Task: estimate the a calculation of effective masses (r²SCAN on HSE06's structure, without spin-orbit coupling) result for ordered Mg0.5Zn0.5O (No. 156).
Answer: lightest principal electron mass 0.29 m0, largest principal value of the conduction-band effective mass tensor 0.31 m0, m*_DOS,e 0.29 m0, abs(E_c↑ − E_c↓) 0.00 eV, avg. m_h* 1.90 m0 and m_h* along the lightest direction 1.30 m0

Q: What does r²SCAN+rVV10 give for LuCuZn2Te4 (R3m)?
A: The lightest principal electron mass is 0.35 m0, the largest principal value of the conduction-band effective mass tensor is 1.90 m0, the interband spacing to the next-higher band at the electron band edge is 1.25 eV, the smallest splitting between the lowest and next conduction bands near the conduction band minimum is 1.19 eV, the abs(E_c↑ − E_c↓) is 0.00 eV and the m_h* along the lightest direction is 0.16 m0.